## 1T-SnSe₂
LDA results
unit cell volume: 74.07 Å³
number of formula units Z: 1

## rock-salt SnSe (Fm-3m)
PW91 results
volume of the conventional unit cell: 221.2 Å³
number of formula units Z: 4

## cubic InNiPdTi (F4̄3m)
r²SCAN results
cell volume V (Z = 4): 244.3 Å³

## trigonal ScCuRbF₆ (P312)
SevenNet-l3i5 (machine-learned potential) results
unit-cell volume (Z = 1): 160.6 Å³

## rhombohedral SrGeBr₆ (R3̄m)
GGA-PBEsol results
cell volume (hexagonal axes): 857.3 Å³
number of formula units Z: 3

## hexagonal Ti₂CBi (P6₃/mmc)
r2SCAN+rVV10 results
volume of the unit cell (Z = 2): 126.0 Å³
volume per atom: 15.75 Å³

## rhombohedral InLiRbCsCl₆ (R3m)
vdW-DF results
volume of the unit cell (hexagonal axes, 60 atoms): 1794 Å³
volume per atom: 29.89 Å³

## AlN
GGA-PBEsol results
volume of the conventional unit cell: 42.14 Å³
number of atoms in the cell: 4

## orthorhombic Pu₂HgLiO₈ (Cmmm)
r²SCAN results
volume of the conventional unit cell (24 atoms): 331.9 Å³

## orthorhombic AlZnSc (Imma)
r²SCAN results
conventional cell volume (Z = 4): 206.5 Å³

## monoclinic ScCuTlCl₆ (C2)
r2SCAN+rVV10 results
conventional cell volume: 485.6 Å³
number of formula units Z: 2

## monoclinic Al₂CuAgS₂Te₂ (C2)
LDA results
cell volume V: 367.5 Å³
number of formula units Z: 2

## defect chalcopyrite Al₂CdS₄
r2SCAN+rVV10 results
cell volume (14 atoms): 311.8 Å³
volume per atom: 22.27 Å³

## tetragonal Sn₇Ge (I4̄2m)
HSE results
cell volume V: 420.2 Å³
number of formula units Z: 2

## wurtzite SiC
PET-OMAD-S (machine-learned potential) results
cell volume: 41.42 Å³
number of formula units Z: 2

## monoclinic NiPdGeSi (P2₁/m)
r2SCAN+rVV10 results
volume of the unit cell: 111.7 Å³
number of atoms in the cell: 8

## rhombohedral ordered Sc₀.₅Al₀.₅N (R3̄m)
LDA results
cell volume V (hexagonal axes): 113.9 Å³
number of atoms in the cell: 12
volume per atom: 9.490 Å³

## OsTe2 (Pa-3)
HSE results
unit cell volume: 260.8 Å³
number of atoms in the cell: 12

## trigonal Sn₆Cu₃Ni₂Co (P3m1)
MACE-MPA-0 (machine-learned potential) results
cell volume: 219.6 Å³
number of formula units Z: 1

## hexagonal SnPtLu (P6̄2m)
GGA-PBE results
unit cell volume (Z = 3): 191.5 Å³

## tetragonal Mg₅N₂TeBr₂ (I4/mmm)
r2SCAN+rVV10 results
cell volume: 378.8 Å³
number of formula units Z: 2

## hexagonal Al₂Gd (P6/mmm)
r²SCAN results
cell volume (Z = 1): 64.16 Å³

## PdIn (Pm-3m)
GGA-PBEsol results
volume of the conventional unit cell: 34.75 Å³
number of formula units Z: 1

## rhombohedral graphite (C)
vdW-DF-cx results
unit cell volume (hexagonal axes, 6 atoms): 51.36 Å³
volume per atom: 8.560 Å³